Calculated properties

La3 N6 Nb2 (I4/mmm, No. 139)
functional: r2SCAN
heat capacity C_v at 50 K: 51 J/(mol K)
heat capacity C_v at 100 K: 114 J/(mol K)
heat capacity C_v at 200 K: 188 J/(mol K)
heat capacity C_v at 298 K: 223 J/(mol K)
heat capacity C_v at 600 K: 258 J/(mol K)
heat capacity C_v at 1000 K: 268 J/(mol K)

Er2 O4 Sr1 (Pnma, No. 62)
functional: r2SCAN
heat capacity C_v at 50 K: 28.7 J/(mol K)
heat capacity C_v at 100 K: 70.0 J/(mol K)
heat capacity C_v at 200 K: 122.5 J/(mol K)
heat capacity C_v at 298 K: 145.6 J/(mol K)
heat capacity C_v at 600 K: 166.6 J/(mol K)
heat capacity C_v at 1000 K: 171.5 J/(mol K)

Cr3 Cu2 Ge1 S8 (R-3m, No. 166)
functional: r2SCAN
heat capacity C_v at 50 K: 52 J/(mol K)
heat capacity C_v at 100 K: 155 J/(mol K)
heat capacity C_v at 200 K: 272 J/(mol K)
heat capacity C_v at 298 K: 309 J/(mol K)
heat capacity C_v at 600 K: 339 J/(mol K)
heat capacity C_v at 1000 K: 346 J/(mol K)

O6 Sr1 Te1 V1 (P-31c, No. 163)
functional: r2SCAN
heat capacity C_v at 50 K: 29.7 J/(mol K)
heat capacity C_v at 100 K: 70.2 J/(mol K)
heat capacity C_v at 200 K: 131.4 J/(mol K)
heat capacity C_v at 298 K: 167.4 J/(mol K)
heat capacity C_v at 600 K: 206.1 J/(mol K)
heat capacity C_v at 1000 K: 217.8 J/(mol K)

potassium fluorohafnate (K2HfF6) (C2/c, No. 15)
functional: r2SCAN
heat capacity C_v at 50 K: 45.9 J/(mol K)
heat capacity C_v at 100 K: 103.5 J/(mol K)
heat capacity C_v at 200 K: 169.2 J/(mol K)
heat capacity C_v at 298 K: 194.4 J/(mol K)
heat capacity C_v at 600 K: 216.0 J/(mol K)
heat capacity C_v at 1000 K: 221.4 J/(mol K)

C1 Ru3 Zr1 (Pm-3m, No. 221)
functional: r2SCAN
heat capacity C_v at 50 K: 20.5 J/(mol K)
heat capacity C_v at 100 K: 62.0 J/(mol K)
heat capacity C_v at 200 K: 94.0 J/(mol K)
heat capacity C_v at 298 K: 106.5 J/(mol K)
heat capacity C_v at 600 K: 119.0 J/(mol K)
heat capacity C_v at 1000 K: 122.5 J/(mol K)

G-phase MnAl12
functional: r2SCAN
heat capacity C_v at 50 K: 32 J/(mol K)
heat capacity C_v at 100 K: 136 J/(mol K)
heat capacity C_v at 200 K: 251 J/(mol K)
heat capacity C_v at 298 K: 287 J/(mol K)
heat capacity C_v at 600 K: 315 J/(mol K)
heat capacity C_v at 1000 K: 321 J/(mol K)

Rb2HfF6 (P-3m1)
functional: r2SCAN
heat capacity C_v at 50 K: 81.0 J/(mol K)
heat capacity C_v at 100 K: 133.2 J/(mol K)
heat capacity C_v at 200 K: 179.1 J/(mol K)
heat capacity C_v at 298 K: 198.9 J/(mol K)
heat capacity C_v at 600 K: 216.9 J/(mol K)
heat capacity C_v at 1000 K: 221.4 J/(mol K)